With a learned potential, harmonic, on a structure that the potential relaxed and DFT didn't, we obtain for SrLa2ON2 (Immm) a ratio of the lowest phonon gap's upper edge to its lower (1 if there is no gap) by a learned potential of 1, a zero-point energy by a learned potential of 41.6 meV per atom and a vibrational entropy at 298 K by a learned potential of 168.6 J/(mol K).
Calculations on GaBrCl2 (C2/m) with PET-MAD, harmonic (on a structure that the potential relaxed and DFT didn't) yield a ratio of the lowest phonon gap's upper edge to its lower (1 if there is no gap) by a learned potential of 1.15, a zero-point energy by a learned potential of 28.3 meV per atom, a vibrational entropy at 298 K by a learned potential of 175.2 J/(mol K) and a harmonic heat capacity at 298 K by a learned potential of 92.8 J/(mol K).
Calculations on LiH3SO5 (R3) with a learned potential, harmonic, on a structure that the potential relaxed and DFT didn't yield a ratio of the lowest phonon gap's upper edge to its lower (1 if there is no gap) by a learned potential of 1.52, a zero-point energy by a learned potential of 159.8 meV per atom and a vibrational entropy at 298 K by a learned potential of 147 J/(mol K).
Calculations on BiB3S6 (P21/c) with a learned potential, harmonic, on a structure that the potential relaxed and DFT didn't yield a ratio of the lowest phonon gap's upper edge to its lower (1 if there is no gap) by a learned potential of 1.09, a zero-point energy by a learned potential of 67.7 meV per atom and a vibrational entropy at 298 K by a learned potential of 255 J/(mol K).
Calculations on TlCaF3 (P4/nmm) with a learned potential, harmonic, on a structure that the potential relaxed and DFT didn't yield a ratio of the lowest phonon gap's upper edge to its lower (1 if there is no gap) by a learned potential of 1, a zero-point energy by a learned potential of 39.2 meV per atom and a vibrational entropy at 298 K by a learned potential of 151.5 J/(mol K).
Experimentally, Li2WO4 (hexagonal, R-3) has a standard entropy of 113 J/(mol K) (298 K). With a learned potential, harmonic, on a structure that the potential relaxed and DFT didn't, we obtain for Li2WO4 (P212121) a ratio of the lowest phonon gap's upper edge to its lower (1 if there is no gap) by a learned potential of 1.02, a zero-point energy by a learned potential of 76.5 meV per atom and a vibrational entropy at 298 K by a learned potential of 116.2 J/(mol K).
Calculations on NaAlF4 (Pnma) with a learned potential, harmonic, on a structure that the potential relaxed and DFT didn't yield a ratio of the lowest phonon gap's upper edge to its lower (1 if there is no gap) by a learned potential of 1, a zero-point energy by a learned potential of 62.0 meV per atom and a vibrational entropy at 298 K by a learned potential of 127.2 J/(mol K).
Calculations on TlNiCoSe2 (I-4m2) with a learned potential, harmonic, on a structure that the potential relaxed and DFT didn't yield a ratio of the lowest phonon gap's upper edge to its lower (1 if there is no gap) by a learned potential of 1.07, a zero-point energy by a learned potential of 24.7 meV per atom and a vibrational entropy at 298 K by a learned potential of 208.5 J/(mol K).